Computed values

Task: estimate the r2SCAN result for a Ba₄Nb₂O₉(11-20) slab (P-62m).
Answer: surface formation energy 0.7 J/m2

Task: estimate the rev-vdW-DF2 result for a Tl₂HgSe₂(010) slab (Pbam) (22.8-Å-thick slab) (remark: doubtful: it includes the strain energy of another functional's geometry).
Answer: surface formation energy 0.4 J/m2

Task: estimate the r2SCAN result for a Cs₃AgI₂(21-32) slab (P-3m1).
Answer: surface formation energy 0.1 J/m2

Q: What does r2SCAN give for a LaMg₂Ni₉(01-12) slab (R-3m)?
A: The surface formation energy is 1.8 J/m2.

Q: What does r²SCAN+rVV10 give for a LaC₂(110) slab (Immm)?
A: The surface formation energy is 1.2 J/m2.

Q: What does r²SCAN-L give for a ZnO(110) slab (I4cm) (13.5-Å-thick slab) (remark: doubtful: it includes the strain energy of another functional's geometry)?
A: The surface formation energy is 1.0 J/m2.

Q: What does r2SCAN give for a Ti₃MoGa₂(10-13) slab (P-3m1)?
A: The surface formation energy is 2.2 J/m2.

Task: estimate the r2SCAN result for a Sr₈Fe₃N₈(010) slab (C2/m) (outermost layer Sr₈Fe₃N₈, subsurface Sr₈Fe₃N₈).
Answer: surface formation energy 0.7 J/m2